Calculated properties

When the Co-Ni-Rh compound Co2NiRh in Pmma, #51 is calculated with r2SCAN meta-GGA, the maximum ρλ over the transport axes is 8.00 ×10⁻¹⁶ Ω m² and the current spin polarization is 34 %.
When CeCrP2N6 in C2/c, #15 is calculated with r2SCAN meta-GGA, the maximum ρλ over the transport axes is 156 ×10⁻¹⁶ Ω m² and the current spin polarization is 100 %.
When the Ta-Cu-Au compound TaCu4Au5 in P4/mmm, #123 is calculated with r2SCAN meta-GGA, the maximum ρλ over the transport axes is 17.0 ×10⁻¹⁶ Ω m².
We ran r2SCAN+rVV10 on RhGe2Te2Se2 in C2/m, #12 and found that its maximum ρλ over the transport axes is 48.7 ×10⁻¹⁶ Ω m².
We ran r2SCAN meta-GGA on Rh2FeSi (rhodium iron silicide) in I4/mmm, #139 and found that its maximum ρλ over the transport axes is 20.0 ×10⁻¹⁶ Ω m² and its current spin polarization is 62 %.
When the Mn-Sn compound MnSn2 in I4/mcm, #140 is calculated with r2SCAN meta-GGA, the maximum ρλ over the transport axes is 26.5 ×10⁻¹⁶ Ω m².
We ran r2SCAN meta-GGA on the Fe-Ni compound Fe7Ni5 in Cmmm, #65 and found that its maximum ρλ over the transport axes is 11.5 ×10⁻¹⁶ Ω m² and its current spin polarization is 86 %.
When Mg5Pd6As (magnesium palladium arsenide) in Cmmm, #65 is calculated with r2SCAN meta-GGA, the maximum ρλ over the transport axes is 14.4 ×10⁻¹⁶ Ω m².
We ran r2SCAN meta-GGA on Ti2Co3Si2 (titanium cobalt silicide) in R3m, #160 and found that its maximum ρλ over the transport axes is 31.2 ×10⁻¹⁶ Ω m² and its current spin polarization is 100 %.
We ran r2SCAN meta-GGA on Pt2AuZn2 in P4/mbm and found that its maximum ρλ over the transport axes is 12.8 ×10⁻¹⁶ Ω m².
When Zr5TaSi4 (zirconium tantalum silicide) in P4/m, #83 is calculated with r2SCAN meta-GGA, the maximum ρλ over the transport axes is 15.9 ×10⁻¹⁶ Ω m².
When Rh5Zn2InB2 (rhodium zinc indium boride) in P4/mbm, #127 is calculated with r2SCAN meta-GGA, the maximum ρλ over the transport axes is 29.2 ×10⁻¹⁶ Ω m².
We ran r2SCAN meta-GGA on Rb2Mo9S11 (rubidium molybdenum sulfide) in R-3c, #167 and found that its maximum ρλ over the transport axes is 60.2 ×10⁻¹⁶ Ω m².
When the Ba-Mg-Ag-Zn compound BaMgAg2Zn2 in P-3m1, #164 is calculated with r2SCAN meta-GGA, the maximum ρλ over the transport axes is 35.4 ×10⁻¹⁶ Ω m².
When the Mo-Ni-Au compound MoNiAu2 in P4mm, #99 is calculated with r2SCAN meta-GGA, the maximum ρλ over the transport axes is 13.6 ×10⁻¹⁶ Ω m².
When the Gd-Rh compound GdRh5 in P6/mmm, #191 is calculated with r2SCAN meta-GGA, the maximum ρλ over the transport axes is 8.60 ×10⁻¹⁶ Ω m² and the current spin polarization is 2 %.